First-principles data

crystal	space group	method	volume [Å³/atom]
cubic rubidium hexabromostannate	-	vdW-DF-cx	33.5
YZrRh2	P4/mmm	DFT (r2SCAN)	18.7